DFT results

r²SCAN gives N8Si3Zr3 (R-3m) a unit cell volume (hexagonal axes, Z = 3) of 458.1 Å³ and a volume per atom of 10.91 Å³. GGA-PBEsol predicts that Cd4SiGe3N8 (P-4) has a unit cell volume (16 atoms) of 203.1 Å³. LDA predicts that fluorite-type niobium dihydride (Fm-3m) has a unit cell volume (12 atoms) of 90.12 Å³. GGA-PBEsol predicts that Al4CuTi (I4/mmm) has a volume of the conventional unit cell of 218.6 Å³ and a number of formula units Z of 2. SevenNet-l3i5 (machine-learned potential) predicts that copper(II) pyroarsenate (C2) (remark: not the ground state) has a cell volume V (Z = 2) of 290.0 Å³. SCAN+rVV10 predicts that WMoSSe2Te (P3m1) has a cell volume V of 252.1 Å³ and a number of atoms in the cell of 12. mBEEF gives SeSn2Te (P4/mmm) a cell volume of 117.5 Å³, a number of formula units Z of 1 and a volume per atom of 29.37 Å³. r²SCAN+rVV10 predicts that Bi4O5S (P-1) has a unit cell volume (Z = 2) of 366.0 Å³. PBE+D3(BJ) predicts that selenium (Pbam) has a cell volume V (4 atoms) of 87.78 Å³. r²SCAN predicts that Ac2LaO6Y (P21/c) has a unit cell volume of 341.2 Å³ and a number of formula units Z of 2. r²SCAN gives BiKZr (P4/nmm) a volume of the conventional unit cell (6 atoms) of 199.7 Å³ and a volume per atom of 33.28 Å³. LDA predicts that AgGa3Ir4 (P4/mmm) has a volume of the unit cell of 111.5 Å³ and a number of formula units Z of 1. EAM (force field) gives TiNi2Au (Fm-3m) a unit cell volume of 226.8 Å³ and a number of atoms in the cell of 16. HSE predicts that PbPo2Sn (R-3m) has a cell volume (hexagonal axes) of 425.4 Å³ and a number of atoms in the cell of 12. rVV10 predicts that InSiTe3 (P-31m) has a conventional cell volume of 322.1 Å³ and a number of formula units Z of 2. HSE predicts that AgPt3 (I4/mmm) has a unit cell volume (8 atoms) of 124.6 Å³ and a volume per atom of 15.57 Å³. GGA-PBEsol predicts that BaCo2Rh2Sn4Sr (Imma) has a volume of the conventional unit cell of 845.2 Å³ and a number of formula units Z of 4. r²SCAN+SOC gives Sc4InGaC2 (P-6m2) a unit cell volume (8 atoms) of 143.0 Å³ and a volume per atom of 17.88 Å³. PBE0 gives calcium hexafluorozirconate (P42/mcm) a conventional cell volume of 208.6 Å³ and a number of formula units Z of 2. PET-MAD-S 1.6 (machine-learned potential) gives scandium oxybromide (P4/nmm) a cell volume V (Z = 2) of 113.0 Å³ and a volume per atom of 18.84 Å³. r²SCAN+rVV10 predicts that BC8Rb (P-62m) has a unit cell volume of 1660 Å³ and a number of formula units Z of 12. PBE+U gives CsF6Tl2V (R-3) a cell volume V (hexagonal axes, Z = 6) of 1367 Å³. r²SCAN predicts that AsCd (Pbca) has a unit cell volume (Z = 8) of 383.3 Å³. GGA-PBE gives caesium sulphide (P63/mmc) a conventional cell volume of 240.0 Å³ and a number of atoms in the cell of 6.